CsLi3Ta4Se12 [Im-3, cubic] | r²SCAN | unit cell volume (40 atoms): 916.8 Å³ | volume per atom: 22.92 Å³
mercuric sulfide [P3m1, trigonal] | r2SCANh+SOC | unit cell volume: 408.3 Å³ | number of formula units Z: 8
CaCu5-type lanthanum pentanickel [P6/mmm, hexagonal] | PBEsol | unit cell volume (6 atoms): 82.05 Å³
hexagonal Rb3Bi [P63/mmc, hexagonal] | PET-MAD-S 1.6 (machine-learned potential) | unit cell volume (8 atoms): 394.3 Å³ | volume per atom: 49.29 Å³
BaNiRuSb2 [P4/nmm, tetragonal] | r²SCAN | unit cell volume (10 atoms): 238.9 Å³
NaAcSeTe [R3m, rhombohedral] | PBEsol | unit cell volume (hexagonal axes, Z = 3): 390.2 Å³
rhombohedral CrCl3 [R-3] | LDA | unit cell volume (hexagonal axes, 24 atoms): 486.0 Å³
AgCuAl2S4 [I-42m, tetragonal] | HSE06 | unit cell volume (Z = 2): 318.0 Å³
Rh2Al3 [I4/mmm, tetragonal] | PBEsol | unit cell volume: 136.6 Å³ | number of formula units Z: 2
Ti5VN6 [C2/m, monoclinic] | PET-OMat-S (machine-learned potential) | unit cell volume (Z = 2): 227.6 Å³
PbGe3O8 [C2/m] | PET-OMat-S+D3(BJ) (machine-learned potential) | unit cell volume: 256.2 Å³ | number of formula units Z: 2 | volume per atom: 10.68 Å³
AgLi4NBr2 [R-3m] | PBE0-1/3 | unit cell volume (hexagonal axes, 24 atoms): 388.5 Å³
Hg2Cd2ZnTe5 [Cm] | r2SCAN+rVV10 | unit cell volume: 664.6 Å³ | number of formula units Z: 2
Sn3Ge2Pb [I-4m2, tetragonal] | HISS | unit cell volume: 371.6 Å³ | number of atoms in the cell: 12 | volume per atom: 30.97 Å³
ScZrSi2As2 [P4mm, tetragonal] | PBEsol | unit cell volume (Z = 1): 106.2 Å³
InB5AsSb5 [Cm, monoclinic] | PET-OMAD-S (machine-learned potential) | unit cell volume (24 atoms): 461.0 Å³